First-principles data

| Formula | Symmetry | Functional | Result |
|---|---|---|---|
| C16H17AlBrNS | P-1 | r2SCAN+rVV10 | Al quadrupolar coupling magnitude 24.4 MHz; highest zero-field quadrupole resonance frequency of the Al nuclei 7.30 MHz; principal component of the electric field gradient at the sulfur site 16.5 ×10²¹ V/m²; (V_xx − V_yy)/V_zz at the S site 0.65; S quadrupolar coupling magnitude 27.7 MHz; highest zero-field quadrupole resonance frequency of the S nuclei 14.8 MHz |
| InZnPd2 | No. 123 | DFT (r2SCAN) | Zn quadrupolar coupling magnitude 2.97 MHz; highest zero-field quadrupole resonance frequency of the Zn nuclei 0.891 MHz; principal component of the electric field gradient at the indium site -0.70 ×10²¹ V/m²; (V_xx − V_yy)/V_zz at the In site 0.00; In quadrupolar coupling magnitude 13.1 MHz; highest zero-field quadrupole resonance frequency of the In nuclei 2.19 MHz |
| KVP2S7 | C2 | DFT (r2SCAN) | V quadrupolar coupling magnitude 9.77 MHz; highest zero-field quadrupole resonance frequency of the V nuclei 2.09 MHz; principal component of the electric field gradient at the phosphorus site 3.29 ×10²¹ V/m²; (V_xx − V_yy)/V_zz at the P site 0.34 |
| ScFeAg2O4 | No. 164 | r2SCAN+U | Sc quadrupolar coupling magnitude 15.0 MHz; highest zero-field quadrupole resonance frequency of the Sc nuclei 3.22 MHz |
| NbTiMg2N4 | No. 10 | DFT (r2SCAN) | Nb quadrupolar coupling magnitude 16.6 MHz; highest zero-field quadrupole resonance frequency of the Nb nuclei 2.60 MHz |
| TcNaCl4 | No. 2 | r2SCAN+rVV10 | Tc quadrupolar coupling magnitude 71.5 MHz; highest zero-field quadrupole resonance frequency of the Tc nuclei 11.9 MHz |
| ScAsSe | No. 139 | DFT (r2SCAN) | As quadrupolar coupling magnitude 204 MHz; highest zero-field quadrupole resonance frequency of the As nuclei 102 MHz; principal component of the electric field gradient at the selenium site -4.13 ×10²¹ V/m²; (V_xx − V_yy)/V_zz at the Se site 0.00 |
| Ag10SrBa | No. 47 | DFT (r2SCAN) | Sr quadrupolar coupling magnitude 35.4 MHz; highest zero-field quadrupole resonance frequency of the Sr nuclei 5.90 MHz |
| Cu3PdLa2Sb4 | No. 115 | DFT (r2SCAN) | Pd quadrupolar coupling magnitude 24.8 MHz; highest zero-field quadrupole resonance frequency of the Pd nuclei 7.44 MHz |
| Ga4Ir2RuSr | No. 166 | DFT (r2SCAN) | Ru quadrupolar coupling magnitude 33.4 MHz; highest zero-field quadrupole resonance frequency of the Ru nuclei 10.0 MHz |
| KClO4 | Pnma | DFT (r2SCAN) | Cl quadrupolar coupling magnitude 0.356 MHz; highest zero-field quadrupole resonance frequency of the Cl nuclei 0.193 MHz |
| SrNiP2O8 | No. 12 | r2SCAN+U | Ni quadrupolar coupling magnitude 3.93 MHz; highest zero-field quadrupole resonance frequency of the Ni nuclei 2.17 MHz; principal component of the electric field gradient at the phosphorus site -2.49 ×10²¹ V/m²; (V_xx − V_yy)/V_zz at the P site 0.23 |
| NiPdGa2 | P21 | DFT (r2SCAN) | Pd quadrupolar coupling magnitude 16.1 MHz; highest zero-field quadrupole resonance frequency of the Pd nuclei 4.38 MHz |
| Ir4MgSr2Ge3 | No. 115 | DFT (r2SCAN) | Mg quadrupolar coupling magnitude 1.40 MHz; highest zero-field quadrupole resonance frequency of the Mg nuclei 0.419 MHz |
| GaRh2SrGe | No. 129 | DFT (r2SCAN) | Ga quadrupolar coupling magnitude 4.06 MHz; highest zero-field quadrupole resonance frequency of the Ga nuclei 2.03 MHz; principal component of the electric field gradient at the germanium site -4.40 ×10²¹ V/m²; (V_xx − V_yy)/V_zz at the Ge site 0.00; Ge quadrupolar coupling magnitude 20.8 MHz; highest zero-field quadrupole resonance frequency of the Ge nuclei 3.47 MHz |
| Li3BaSr2BiSb2 | Amm2 | r2SCAN+rVV10 | Sr quadrupolar coupling magnitude 40.1 MHz; highest zero-field quadrupole resonance frequency of the Sr nuclei 6.68 MHz; principal component of the electric field gradient at the bismuth site -3.66 ×10²¹ V/m²; (V_xx − V_yy)/V_zz at the Bi site 0.78; Bi quadrupolar coupling magnitude 37.4 MHz; highest zero-field quadrupole resonance frequency of the Bi nuclei 5.91 MHz |
| MgH2F14As2 | No. 2 | r2SCAN+rVV10 | As quadrupolar coupling magnitude 23.6 MHz; highest zero-field quadrupole resonance frequency of the As nuclei 12.7 MHz; principal component of the electric field gradient at the hydrogen site 3.20 ×10²¹ V/m²; (V_xx − V_yy)/V_zz at the H site 0.02; H quadrupolar coupling magnitude 0.221 MHz; highest zero-field quadrupole resonance frequency of the H nuclei 0.167 MHz |
| In2CsI3 | No. 15 | r2SCAN+rVV10 | In quadrupolar coupling magnitude 28.9 MHz; highest zero-field quadrupole resonance frequency of the In nuclei 4.81 MHz |
| Sc13Ni6In | R-3m | DFT (r2SCAN) | In quadrupolar coupling magnitude 20.1 MHz; highest zero-field quadrupole resonance frequency of the In nuclei 3.36 MHz |
| Zn2In2Sn | P4/mbm | DFT (r2SCAN) | In quadrupolar coupling magnitude 112 MHz; highest zero-field quadrupole resonance frequency of the In nuclei 18.2 MHz; principal component of the electric field gradient at the tin site 5.74 ×10²¹ V/m²; (V_xx − V_yy)/V_zz at the Sn site 0.00 |
| NiSrF5 | No. 19 | r2SCAN+U | Ni quadrupolar coupling magnitude 41.0 MHz; highest zero-field quadrupole resonance frequency of the Ni nuclei 20.7 MHz |
| NiRuIn2 | P4/mmm | DFT (r2SCAN) | Ru quadrupolar coupling magnitude 2.52 MHz; highest zero-field quadrupole resonance frequency of the Ru nuclei 0.756 MHz; principal component of the electric field gradient at the indium site 8.06 ×10²¹ V/m²; (V_xx − V_yy)/V_zz at the In site 0.72; In quadrupolar coupling magnitude 151 MHz; highest zero-field quadrupole resonance frequency of the In nuclei 24.0 MHz |
| ZnSr2SbAs | No. 36 | r2SCAN+rVV10 | Sb quadrupolar coupling magnitude 299 MHz; highest zero-field quadrupole resonance frequency of the Sb nuclei 83.4 MHz; principal component of the electric field gradient at the arsenic site -13.1 ×10²¹ V/m²; (V_xx − V_yy)/V_zz at the As site 0.82; As quadrupolar coupling magnitude 98.3 MHz; highest zero-field quadrupole resonance frequency of the As nuclei 54.4 MHz |
| Nb2IrB2 | Immm | DFT (r2SCAN) | B quadrupolar coupling magnitude 0.306 MHz; highest zero-field quadrupole resonance frequency of the B nuclei 0.161 MHz |
| La2Ni2Ag | P4/mbm | DFT (r2SCAN) | Ni quadrupolar coupling magnitude 18.5 MHz; highest zero-field quadrupole resonance frequency of the Ni nuclei 9.28 MHz; principal component of the electric field gradient at the silver site 7.55 ×10²¹ V/m²; (V_xx − V_yy)/V_zz at the Ag site 0.00 |
| Ga2Zn15Sc2 | No. 166 | DFT (r2SCAN) | Ga quadrupolar coupling magnitude 29.3 MHz; highest zero-field quadrupole resonance frequency of the Ga nuclei 14.7 MHz |
| In4Pd2Ir | No. 139 | DFT (r2SCAN) | In quadrupolar coupling magnitude 299 MHz; highest zero-field quadrupole resonance frequency of the In nuclei 48.3 MHz |
| PdCa2Ge3 | No. 191 | DFT (r2SCAN) | Ge quadrupolar coupling magnitude 24.7 MHz; highest zero-field quadrupole resonance frequency of the Ge nuclei 3.99 MHz |
| AlRb2Br5 | No. 107 | r2SCAN+rVV10 | Al quadrupolar coupling magnitude 2.44 MHz; highest zero-field quadrupole resonance frequency of the Al nuclei 0.731 MHz |
| NiCoAs4 | No. 10 | DFT (r2SCAN) | Ni quadrupolar coupling magnitude 10.4 MHz; highest zero-field quadrupole resonance frequency of the Ni nuclei 5.21 MHz |
| La7Co4InGe12 | P4/m | DFT (r2SCAN) | In quadrupolar coupling magnitude 196 MHz; highest zero-field quadrupole resonance frequency of the In nuclei 32.7 MHz |
| ZnMg2Ca | No. 63 | DFT (r2SCAN) | Mg quadrupolar coupling magnitude 3.65 MHz; highest zero-field quadrupole resonance frequency of the Mg nuclei 1.08 MHz; principal component of the electric field gradient at the zinc site -1.33 ×10²¹ V/m²; (V_xx − V_yy)/V_zz at the Zn site 0.11; Zn quadrupolar coupling magnitude 3.91 MHz; highest zero-field quadrupole resonance frequency of the Zn nuclei 1.17 MHz |